Crystal & Symmetry & Theory & Interband ε2 (3 eV) & Interband ε2 (5 eV) \\
\hline
Ca2Au & C2/m, #12 & r2SCAN meta-GGA & 2.3 & 3.4 \\